DFT results

* BiCuOTe (P4/nmm): DFT-r2SCAN vibrational entropy (50 K) 32.0 J/(mol K), vibrational entropy (100 K) 71.6 J/(mol K), vibrational entropy (200 K) 126.8 J/(mol K), vibrational entropy (298 K) 163.2 J/(mol K), vibrational entropy (600 K) 230.8 J/(mol K), vibrational entropy (1000 K) 281.2 J/(mol K)
* BaHo$_{2}$PdO$_{5}$ (P4/mbm): DFT-r2SCAN vibrational entropy (50 K) 18.9 J/(mol K), vibrational entropy (100 K) 68.4 J/(mol K), vibrational entropy (200 K) 159.3 J/(mol K), vibrational entropy (298 K) 228.6 J/(mol K), vibrational entropy (600 K) 369.9 J/(mol K), vibrational entropy (1000 K) 480.6 J/(mol K)
* Lu$_{7}$YO$_{12}$ (I2$_{1}$2$_{1}$2$_{1}$): DFT-r2SCAN vibrational entropy (50 K) 32 J/(mol K), vibrational entropy (100 K) 116 J/(mol K), vibrational entropy (200 K) 290 J/(mol K), vibrational entropy (298 K) 436 J/(mol K), vibrational entropy (600 K) 746 J/(mol K), vibrational entropy (1000 K) 990 J/(mol K)
* luzonite Ga3AlAs4 (P-43m): DFT-r2SCAN vibrational entropy (50 K) 24.8 J/(mol K), vibrational entropy (100 K) 79.2 J/(mol K), vibrational entropy (200 K) 176.8 J/(mol K), vibrational entropy (298 K) 246.4 J/(mol K), vibrational entropy (600 K) 379.2 J/(mol K), vibrational entropy (1000 K) 480.0 J/(mol K)
* Ba$_{6}$ZrS$_{8}$ (Fm-3m): r2SCAN+rVV10 vibrational entropy (50 K) 74 J/(mol K), vibrational entropy (100 K) 206 J/(mol K), vibrational entropy (200 K) 412 J/(mol K), vibrational entropy (298 K) 550 J/(mol K), vibrational entropy (600 K) 806 J/(mol K), vibrational entropy (1000 K) 994 J/(mol K)
* BaCaMgSbAs (Cmc2$_{1}$): r2SCAN+rVV10 vibrational entropy (50 K) 26.5 J/(mol K), vibrational entropy (100 K) 74.5 J/(mol K), vibrational entropy (200 K) 145.5 J/(mol K), vibrational entropy (298 K) 192.0 J/(mol K), vibrational entropy (600 K) 277.0 J/(mol K), vibrational entropy (1000 K) 340.0 J/(mol K)
* tantalum disulphide (TaS2) (R-3m): r2SCAN+rVV10 vibrational entropy (50 K) 8.1 J/(mol K), vibrational entropy (100 K) 24.3 J/(mol K), vibrational entropy (200 K) 56.7 J/(mol K), vibrational entropy (298 K) 81.6 J/(mol K), vibrational entropy (600 K) 130.5 J/(mol K), vibrational entropy (1000 K) 168.0 J/(mol K); vs measured: TaS2 (hexagonal): standard entropy 75.3 J/(mol K) (298 K)
* Hf2TiPt4Sb4 (I-42m): DFT-r2SCAN vibrational entropy (50 K) 46 J/(mol K), vibrational entropy (100 K) 147 J/(mol K), vibrational entropy (200 K) 304 J/(mol K), vibrational entropy (298 K) 406 J/(mol K), vibrational entropy (600 K) 593 J/(mol K), vibrational entropy (1000 K) 732 J/(mol K)
* MoSI (F-43m): DFT-r2SCAN vibrational entropy (50 K) 9.6 J/(mol K), vibrational entropy (100 K) 30.0 J/(mol K), vibrational entropy (200 K) 64.8 J/(mol K), vibrational entropy (298 K) 90.0 J/(mol K), vibrational entropy (600 K) 139.2 J/(mol K), vibrational entropy (1000 K) 176.7 J/(mol K)
* MgHgSe$_{2}$ (R3m): r2SCAN+rVV10 vibrational entropy (50 K) 37.2 J/(mol K), vibrational entropy (100 K) 74.8 J/(mol K), vibrational entropy (200 K) 130.0 J/(mol K), vibrational entropy (298 K) 166.8 J/(mol K), vibrational entropy (600 K) 234.4 J/(mol K), vibrational entropy (1000 K) 285.2 J/(mol K)
* tellurium(IV) oxide (TeO2) (Ima2): DFT-r2SCAN vibrational entropy (50 K) 10.5 J/(mol K), vibrational entropy (100 K) 26.7 J/(mol K), vibrational entropy (200 K) 54.6 J/(mol K), vibrational entropy (298 K) 76.5 J/(mol K), vibrational entropy (600 K) 122.1 J/(mol K), vibrational entropy (1000 K) 158.7 J/(mol K); vs measured: TeO2 (P41212): standard entropy 17.7 cal/(mol K) (298 K)
* Na$_{4}$(AsO$_{4}$)(OH) (Pnma): DFT-r2SCAN vibrational entropy (50 K) 19 J/(mol K), vibrational entropy (100 K) 69 J/(mol K), vibrational entropy (200 K) 169 J/(mol K), vibrational entropy (298 K) 248 J/(mol K), vibrational entropy (600 K) 409 J/(mol K), vibrational entropy (1000 K) 540 J/(mol K)
* YSc$_{3}$O$_{6}$ (Ia-3): DFT-r2SCAN vibrational entropy (50 K) 5 J/(mol K), vibrational entropy (100 K) 30 J/(mol K), vibrational entropy (200 K) 102 J/(mol K), vibrational entropy (298 K) 171 J/(mol K), vibrational entropy (600 K) 322 J/(mol K), vibrational entropy (1000 K) 444 J/(mol K)
* Mn$_{4}$Al$_{3}$ (C2/m): DFT-r2SCAN vibrational entropy (50 K) 9.1 J/(mol K), vibrational entropy (100 K) 47.6 J/(mol K), vibrational entropy (200 K) 129.5 J/(mol K), vibrational entropy (298 K) 190.4 J/(mol K), vibrational entropy (600 K) 305.9 J/(mol K), vibrational entropy (1000 K) 394.1 J/(mol K)
* Ge2SiAs3 (C2/m): r2SCAN+rVV10 vibrational entropy (50 K) 21.6 J/(mol K), vibrational entropy (100 K) 62.4 J/(mol K), vibrational entropy (200 K) 133.8 J/(mol K), vibrational entropy (298 K) 185.4 J/(mol K), vibrational entropy (600 K) 285.0 J/(mol K), vibrational entropy (1000 K) 360.0 J/(mol K)
* La2SnO2S3 (Pnma): DFT-r2SCAN vibrational entropy (50 K) 25.6 J/(mol K), vibrational entropy (100 K) 76.8 J/(mol K), vibrational entropy (200 K) 168.0 J/(mol K), vibrational entropy (298 K) 235.2 J/(mol K), vibrational entropy (600 K) 365.6 J/(mol K), vibrational entropy (1000 K) 465.6 J/(mol K)
* TmPdSn (P-62m): DFT-r2SCAN vibrational entropy (50 K) 18.3 J/(mol K), vibrational entropy (100 K) 51.9 J/(mol K), vibrational entropy (200 K) 97.8 J/(mol K), vibrational entropy (298 K) 126.3 J/(mol K), vibrational entropy (600 K) 177.9 J/(mol K), vibrational entropy (1000 K) 216.0 J/(mol K)
* SrCo2Fe(PO4)3 (Imma): r2SCAN+U vibrational entropy (50 K) 17 J/(mol K), vibrational entropy (100 K) 72 J/(mol K), vibrational entropy (200 K) 203 J/(mol K), vibrational entropy (298 K) 317 J/(mol K), vibrational entropy (600 K) 576 J/(mol K), vibrational entropy (1000 K) 798 J/(mol K)
* Ca$_{4}$SbPO (I4mm): DFT-r2SCAN vibrational entropy (50 K) 19.6 J/(mol K), vibrational entropy (100 K) 69.3 J/(mol K), vibrational entropy (200 K) 156.1 J/(mol K), vibrational entropy (298 K) 217.0 J/(mol K), vibrational entropy (600 K) 333.2 J/(mol K), vibrational entropy (1000 K) 421.4 J/(mol K)
* Ba$_{2}$Sn$_{3}$O$_{8}$ (C2/m): DFT-r2SCAN vibrational entropy (50 K) 26 J/(mol K), vibrational entropy (100 K) 84 J/(mol K), vibrational entropy (200 K) 196 J/(mol K), vibrational entropy (298 K) 290 J/(mol K), vibrational entropy (600 K) 490 J/(mol K), vibrational entropy (1000 K) 649 J/(mol K)
* trivanadium pentoxide (V3O5) (P-1): r2SCAN+U vibrational entropy (50 K) 3.2 J/(mol K), vibrational entropy (100 K) 19.2 J/(mol K), vibrational entropy (200 K) 71.2 J/(mol K), vibrational entropy (298 K) 123.2 J/(mol K), vibrational entropy (600 K) 240.8 J/(mol K), vibrational entropy (1000 K) 337.6 J/(mol K); vs measured: V3O5 (P2/c): standard entropy 154.91 J/(mol K) (298 K)
* Ti$_{2}$V$_{2}$O$_{7}$ (P1): r2SCAN+U vibrational entropy (50 K) 10 J/(mol K), vibrational entropy (100 K) 41 J/(mol K), vibrational entropy (200 K) 119 J/(mol K), vibrational entropy (298 K) 191 J/(mol K), vibrational entropy (600 K) 352 J/(mol K), vibrational entropy (1000 K) 485 J/(mol K)
* Zr3AlC2 MAX phase (P63/mmc): DFT-r2SCAN vibrational entropy (50 K) 7.2 J/(mol K), vibrational entropy (100 K) 32.4 J/(mol K), vibrational entropy (200 K) 86.4 J/(mol K), vibrational entropy (298 K) 130.2 J/(mol K), vibrational entropy (600 K) 223.2 J/(mol K), vibrational entropy (1000 K) 296.4 J/(mol K)
* Nb4Co2N (Fd-3m): DFT-r2SCAN vibrational entropy (50 K) 10.5 J/(mol K), vibrational entropy (100 K) 51.1 J/(mol K), vibrational entropy (200 K) 130.9 J/(mol K), vibrational entropy (298 K) 189.0 J/(mol K), vibrational entropy (600 K) 303.1 J/(mol K), vibrational entropy (1000 K) 390.6 J/(mol K)
* NiAs-type nickel bismuthide (NiBi): DFT-r2SCAN vibrational entropy (50 K) 12.4 J/(mol K), vibrational entropy (100 K) 34.2 J/(mol K), vibrational entropy (200 K) 64.2 J/(mol K), vibrational entropy (298 K) 83.4 J/(mol K), vibrational entropy (600 K) 117.6 J/(mol K), vibrational entropy (1000 K) 143.0 J/(mol K); vs measured: standard entropy 88.3 J/(mol K) (hexagonal, 298 K)
* LaCuW2O8 (P-1): DFT-r2SCAN vibrational entropy (50 K) 26 J/(mol K), vibrational entropy (100 K) 82 J/(mol K), vibrational entropy (200 K) 186 J/(mol K), vibrational entropy (298 K) 270 J/(mol K), vibrational entropy (600 K) 448 J/(mol K), vibrational entropy (1000 K) 593 J/(mol K)
* Sr$_{4}$As$_{2}$O (I4/mmm): r2SCAN+rVV10 vibrational entropy (50 K) 43.4 J/(mol K), vibrational entropy (100 K) 114.1 J/(mol K), vibrational entropy (200 K) 213.5 J/(mol K), vibrational entropy (298 K) 277.9 J/(mol K), vibrational entropy (600 K) 396.9 J/(mol K), vibrational entropy (1000 K) 485.1 J/(mol K)
* Na3ScCl6 (P21/c): DFT-r2SCAN vibrational entropy (50 K) 49 J/(mol K), vibrational entropy (100 K) 137 J/(mol K), vibrational entropy (200 K) 275 J/(mol K), vibrational entropy (298 K) 367 J/(mol K), vibrational entropy (600 K) 536 J/(mol K), vibrational entropy (1000 K) 662 J/(mol K)
* Y$_{3}$Co$_{2}$Ge$_{3}$ (Cmcm): DFT-r2SCAN vibrational entropy (50 K) 21.6 J/(mol K), vibrational entropy (100 K) 87.2 J/(mol K), vibrational entropy (200 K) 196.8 J/(mol K), vibrational entropy (298 K) 270.4 J/(mol K), vibrational entropy (600 K) 405.6 J/(mol K), vibrational entropy (1000 K) 507.2 J/(mol K)
* BiCrTiO$_{6}$ (P4$_{2}$nm): r2SCAN+U vibrational entropy (50 K) 8.1 J/(mol K), vibrational entropy (100 K) 32.4 J/(mol K), vibrational entropy (200 K) 97.2 J/(mol K), vibrational entropy (298 K) 157.5 J/(mol K), vibrational entropy (600 K) 291.6 J/(mol K), vibrational entropy (1000 K) 400.5 J/(mol K)
* Ba6Lu2W3O18 (R-3m): DFT-r2SCAN vibrational entropy (50 K) 72 J/(mol K), vibrational entropy (100 K) 232 J/(mol K), vibrational entropy (200 K) 516 J/(mol K), vibrational entropy (298 K) 734 J/(mol K), vibrational entropy (600 K) 1180 J/(mol K), vibrational entropy (1000 K) 1537 J/(mol K)
* AtCl3 (Cmc21): r2SCAN+rVV10 vibrational entropy (50 K) 36.4 J/(mol K), vibrational entropy (100 K) 78.0 J/(mol K), vibrational entropy (200 K) 134.8 J/(mol K), vibrational entropy (298 K) 172.0 J/(mol K), vibrational entropy (600 K) 240.0 J/(mol K), vibrational entropy (1000 K) 290.4 J/(mol K)